Mg2OSe (space group Pmmn, #59)
functional: r2SCAN meta-GGA
ρ_calc: 3.95 g/cc
E_hull (compound itself excluded from the hull): 71 meV per atom
cohesive energy (E_coh): 4.35 eV atom⁻¹

CoLaTi (space group P4/nmm, #129)
functional: r2SCAN meta-GGA
stiffness matrix element C11: 124 GPa
stiffness matrix element C12: 74.9 GPa
stiffness matrix element C13: 65.8 GPa
stiffness matrix element C33: 111 GPa
stiffness matrix element C44: 22.2 GPa
stiffness matrix element C66: 39.8 GPa